r²SCAN predicts that monoclinic InAg₄Mg (C2/m, monoclinic) has a density of 8.68 g/cm³, an energy above competing phases of 7 meV/atom, a cohesive energy of 2.70 eV/atom and a states at Fermi level of 0.25 per eV per atom.
r²SCAN+U predicts that Ca2MnTa2O8 (C2/c) (at 300 K) has a median free path (heat carriers) of 8.2 nm, a median speed (heat carriers) of 2.5 km/s and a median lifetime (heat carriers) of 3.2 ps.